Calculated properties

## Ta6BP2 in P-62m
DFT (r2SCAN) results
calculated density: 14.37 g cm⁻³
ΔE vs. competing phases: 196 meV atom⁻¹
crystal binding energy relative to isolated atoms: 7.34 eV/atom
electronic DOS g(E_F): 0.81 per eV per atom

## ZrULi2Se4 in R-3m
DFT (r2SCAN) results
calculated density: 6.24 g cm⁻³
ΔE vs. competing phases: 50 meV atom⁻¹
crystal binding energy relative to isolated atoms: 4.58 eV/atom
electronic DOS g(E_F): 0.36 per eV per atom

## K2F3 in I4/mmm
r²SCAN+rVV10 results
calculated density: 2.50 g cm⁻³
ΔE vs. competing phases: 33 meV atom⁻¹
crystal binding energy relative to isolated atoms: 3.31 eV/atom

## Mg2SiSe4 in I-4
r²SCAN+rVV10 results
calculated density: 3.70 g cm⁻³
ΔE vs. competing phases: 73 meV atom⁻¹
crystal binding energy relative to isolated atoms: 3.76 eV/atom

## Ba7PdZn in C2/m
DFT (r2SCAN) results
calculated density: 4.11 g cm⁻³
crystal binding energy relative to isolated atoms: 2.36 eV/atom

## HfLiF5 in C2/c
DFT (r2SCAN) results
calculated density: 4.49 g cm⁻³
crystal binding energy relative to isolated atoms: 5.54 eV/atom

## CoMnSi2 in Pmn2_1
DFT (PBE) results
calculated density: 5.88 g cm⁻³
ΔE vs. competing phases: 157 meV atom⁻¹
crystal binding energy relative to isolated atoms: 4.88 eV/atom
electronic DOS g(E_F): 0.69 per eV per atom

## Mn4Be3As2Te4 in P-4m2
r²SCAN+rVV10 results
calculated density: 5.21 g cm⁻³
crystal binding energy relative to isolated atoms: 3.61 eV/atom

## Th3CO in P3m1
DFT (r2SCAN) results
calculated density: 11.13 g cm⁻³
ΔE vs. competing phases: 157 meV atom⁻¹
crystal binding energy relative to isolated atoms: 6.94 eV/atom
electronic DOS g(E_F): 0.70 per eV per atom

## YbZrO3 in Pnma
DFT (r2SCAN) results
calculated density: 8.06 g cm⁻³
crystal binding energy relative to isolated atoms: 6.82 eV/atom

## Cu2Ca3O5 in Immm
rev-vdW-DF2 results
calculated density: 4.47 g cm⁻³
ΔE vs. competing phases: 16 meV atom⁻¹

## Ga2Te3 (digallium tritelluride) in Cc
DFT (r2SCAN) results
calculated density: 5.37 g cm⁻³
ΔE vs. competing phases: 7 meV atom⁻¹
crystal binding energy relative to isolated atoms: 2.89 eV/atom
lab value: Ga2Te3 (F-43m): cohesive energy = 3.04 eV per atom (heats of formation); Ga2Te3 (zinc blende, F-43m): density = 5.57 g/cm³

## CaNH2Br in Imma
DFT (r2SCAN) results
calculated density: 2.62 g cm⁻³
ΔE vs. competing phases: -37 meV atom⁻¹
crystal binding energy relative to isolated atoms: 3.78 eV/atom

## Lu2ZrWO8 in I-42m
DFT (r2SCAN) results
calculated density: 8.79 g cm⁻³
ΔE vs. competing phases: 62 meV atom⁻¹
crystal binding energy relative to isolated atoms: 7.09 eV/atom

## Zr2Cu in I4/mcm
DFT (r2SCAN) results
calculated density: 7.16 g cm⁻³
electronic DOS g(E_F): 1.253 per eV per atom

## Zn6Ir5 in R-3m
DFT (r2SCAN) results
calculated density: 14.71 g cm⁻³
crystal binding energy relative to isolated atoms: 4.24 eV/atom
electronic DOS g(E_F): 0.41 per eV per atom

## RbNbF6 (rubidium hexafluoroniobate) in R3m
DFT (PBE) results
calculated density: 1.83 g cm⁻³
ΔE vs. competing phases: 35 meV atom⁻¹
crystal binding energy relative to isolated atoms: 4.99 eV/atom

## Co4Sc3As4 in Immm
DFT (r2SCAN) results
calculated density: 6.92 g cm⁻³
ΔE vs. competing phases: 103 meV atom⁻¹
crystal binding energy relative to isolated atoms: 4.66 eV/atom
electronic DOS g(E_F): 0.29 per eV per atom

## Mg7Dy in R-3m
DFT (PBE) results
calculated density: 2.88 g cm⁻³
ΔE vs. competing phases: 21 meV atom⁻¹
electronic DOS g(E_F): 0.47 per eV per atom

## Ba2OI2 in Ibam
DFT (r2SCAN) results
calculated density: 4.95 g cm⁻³
crystal binding energy relative to isolated atoms: 4.37 eV/atom

## CaB2O4 (calcium metaborate) in P2_1/c
DFT (r2SCAN) results
calculated density: 3.33 g cm⁻³
crystal binding energy relative to isolated atoms: 6.60 eV/atom
lab value: CaB2O4 (calciborite, Pccn): density = 2.88 g/cm³ (directly measured, natural mineral)

## rock-salt potassium hydride
r²SCAN+rVV10 results
calculated density: 1.50 g cm⁻³
ΔE vs. competing phases: -92 meV atom⁻¹
crystal binding energy relative to isolated atoms: 1.94 eV/atom
lab value: density = 1.43 g/cm³ (298 K), cohesive energy = 1.89 eV per atom

## LuRbSe2 in R-3m
r²SCAN+rVV10 results
calculated density: 6.01 g cm⁻³
ΔE vs. competing phases: -187 meV atom⁻¹
crystal binding energy relative to isolated atoms: 4.68 eV/atom

## B9P11 in Pm
r²SCAN+rVV10 results
calculated density: 2.76 g cm⁻³
ΔE vs. competing phases: 112 meV atom⁻¹
crystal binding energy relative to isolated atoms: 5.12 eV/atom

## FeNiCs2O4 in I-4
r²SCAN+U results
calculated density: 5.10 g cm⁻³
ΔE vs. competing phases: 34 meV atom⁻¹

## WP (tungsten phosphide) in I4_1md
DFT (r2SCAN) results
calculated density: 12.32 g cm⁻³
crystal binding energy relative to isolated atoms: 6.06 eV/atom
electronic DOS g(E_F): 0.528 per eV per atom
lab value: WP (Pnma): density = 12.4 g/cm³

## Mn2Ca3P2F4 in I4/mmm
DFT (r2SCAN) results
calculated density: 3.58 g cm⁻³
ΔE vs. competing phases: -41 meV atom⁻¹
crystal binding energy relative to isolated atoms: 4.87 eV/atom

## PtGa in P63/mmc
DFT (r2SCAN) results
calculated density: 13.04 g cm⁻³
ΔE vs. competing phases: -72 meV atom⁻¹
crystal binding energy relative to isolated atoms: 4.97 eV/atom
electronic DOS g(E_F): 0.23 per eV per atom

## AcLaSeS2 in Pnma
r²SCAN+D4 results
calculated density: 6.21 g cm⁻³
ΔE vs. competing phases: -9 meV atom⁻¹

## In2RhLa in Cmcm
DFT (PBEsol) results
calculated density: 8.71 g cm⁻³
electronic DOS g(E_F): 0.44 per eV per atom

## SnBr2 (stannous bromide) in Pnma
r²SCAN+rVV10 results
calculated density: 4.95 g cm⁻³
ΔE vs. competing phases: -212 meV atom⁻¹
crystal binding energy relative to isolated atoms: 2.98 eV/atom
lab value: density = 4.923 g/cm³, cohesive energy = 2.71 eV per atom (heats of formation)

## ErNi2P2 in I4/mmm
DFT (r2SCAN) results
calculated density: 8.44 g cm⁻³
ΔE vs. competing phases: -6 meV atom⁻¹
electronic DOS g(E_F): 0.28 per eV per atom